At the MACE-MPA-0 (machine-learned potential) level, Lu2ScNbO7 (space group Cmcm, orthorhombic) shows a volume of the unit cell of 550.2 Å³, a number of formula units Z of 4 and a volume per atom of 12.50 Å³.